First-principles data

Calculations on InN5Sc2Y2 [C2] with r²SCAN yield a cell volume V (40 atoms) of 520.4 Å³. Calculations on Ca2Cd2P3 [C2/m] with r²SCAN yield a cell volume V of 627.3 Å³ and a number of formula units Z of 4.